DFT results

At the SevenNet-l3i5 (machine-learned potential) level, ZnMgO$_{2}$ (space group Ima2) shows a volume of the unit cell of 412.4 Å³ and a number of formula units Z of 8.
According to HSE06, cubic ZrCaF$_{6}$ has a volume of the unit cell (Z = 4) of 624.4 Å³.
According to SevenNet-l3i5 (machine-learned potential), InGa2As3 (space group C2) has a volume of the unit cell of 615.8 Å³, a number of formula units Z of 4 and a volume per atom of 25.66 Å³.
According to LAK, FeSi-type CoGe has a volume of the unit cell (Z = 4) of 99.61 Å³ and a volume per atom of 12.45 Å³.
At the PBEsol level, WMn$_{2}$ (space group C2/m) shows a volume of the unit cell of 150.0 Å³ and a number of atoms in the cell of 12.
At the r2SCAN level, RhV$_{2}$Sb$_{3}$ (space group R$\bar{3}$c) shows a volume of the unit cell (hexagonal axes, 36 atoms) of 739.4 Å³ and a volume per atom of 20.54 Å³.
According to r2SCAN, Pa$_{3}$CeN$_{4}$ (space group Cmmm) has a volume of the unit cell of 244.8 Å³ and a number of formula units Z of 2.
At the PBEsol level, AlIn$_{4}$As$_{2}$Sb$_{3}$ (space group Imm2) shows a volume of the unit cell of 615.1 Å³, a number of formula units Z of 2 and a volume per atom of 30.75 Å³.
According to PBEsol, cubic HfO$_{2}$ (space group Fm$\bar{3}$m) has a volume of the unit cell (Z = 4) of 126.5 Å³.
At the MACE-MPA-0 (machine-learned potential) level, hexagonal FeGe (space group P6/mmm) shows a volume of the unit cell (6 atoms) of 85.16 Å³ and a volume per atom of 14.19 Å³.
At the PBE level, SnZnO$_{3}$ (space group C2/m) shows a volume of the unit cell of 253.6 Å³ and a number of formula units Z of 4.
According to r2SCAN, Cu$_{2}$SrSe$_{2}$ (space group P$\bar{3}$m1) has a volume of the unit cell (5 atoms) of 105.2 Å³ and a volume per atom of 21.04 Å³.